Computed values

| Compound | Space group | Method | Result |
|---|---|---|---|
| NpV$_{2}$O$_{6}$ | C2/m, monoclinic | r²SCAN+U | electron effective mass at 5° from the normal to the ab plane 3.6 m₀; effective mass m$_{n}$* for electrons 5° away from the a axis 8.9 m₀; electron effective mass along the b axis 13 m₀ |
| BiZrNbO6 | P-31c | DFT-r2SCAN | ab-plane effective electron mass 1.1 m₀; m$_{e}$* along c 0.65 m₀ |
| NaAgGaF6 | P42nm | DFT-r2SCAN | ab-plane effective electron mass 13 m₀ |
| LaBiZnFeO6 | Pc | r²SCAN+U | electron effective mass along the b axis 1.7 m₀; effective electron mass along a* 2.7 m₀; m$_{e}$* along c 3.9 m₀ |
| C4H4N2O10V4Zn | Cmcm | r²SCAN+rVV10 | electron effective mass along the b axis 2.4 m₀; m$_{e}$* along c 4.0 m₀ |
| Cu$_{6}$TaVTe$_{8}$ | P$\bar{4}$m2, tetragonal | r²SCAN+rVV10 | ab-plane effective electron mass 1.5 m₀; m$_{e}$* along c 1.3 m₀ |
| C5H17N2NaO11P2 | P-1 | r²SCAN+rVV10 | effective mass m$_{n}$* for electrons 14° away from the a axis 2.8 m₀; effective mass of electrons (15° from the normal to the a–c plane) 19 m₀ |
| Ca$_{3}$MgO$_{4}$ | Pmmm, orthorhombic | DFT-r2SCAN | electron effective mass along the b axis 0.48 m₀; electron effective mass along the a axis 0.73 m₀; m$_{e}$* along c 0.96 m₀ |
| CuC$_{4}$N$_{10}$H$_{10}$Br$_{2}$ | P$\bar{1}$, triclinic | r²SCAN+rVV10 | electron m* at 7° relative to [1$\bar{1}$0] 11 m₀; electron effective mass along a direction 7° from [001] 20 m₀ |
| Tl3Ca2USe6 | C2/m | r²SCAN+rVV10 | electron effective mass along a direction 15° from [001] 4.7 m₀; electron effective mass along the b axis 5.3 m₀; effective electron mass at 15° to the a* axis 7.5 m₀ |
| BaMn$_{2}$O(PO$_{4}$)$_{2}$ | C2, monoclinic | r²SCAN+U | electron effective mass along a direction 35° from [001] 44 m₀ |
| Co3B7O13I | R3c | r²SCAN+U | ab-plane effective electron mass 50 m₀; m$_{e}$* along c 16 m₀ |
| C$_{26}$H$_{28}$CoN$_{4}$O$_{12}$ | P$\bar{1}$, triclinic | r²SCAN+rVV10 | electron m* at 30° relative to [1$\bar{1}$0] 10 m₀; electron m* at 20° relative to [111] 25 m₀ |
| Li$_{2}$Mn$_{3}$O$_{7}$ | P$\bar{1}$, triclinic | r²SCAN+U | electron m* at 16° relative to [110] 1.6 m₀; electron m* at 18° relative to [101] 1.8 m₀; electron m* at 17° relative to [1$\bar{1}$$\bar{1}$] 2.4 m₀ |
| Rb$_{2}$U$_{3}$IrO$_{12}$ | R$\bar{3}$m, rhombohedral | DFT-r2SCAN | ab-plane effective electron mass 13 m₀; m$_{e}$* along c 4.4 m₀ |
| FrRb$_{4}$Au$_{5}$ | P4/mmm, tetragonal | DFT-r2SCAN | ab-plane effective electron mass 0.24 m₀; m$_{e}$* along c 0.31 m₀ |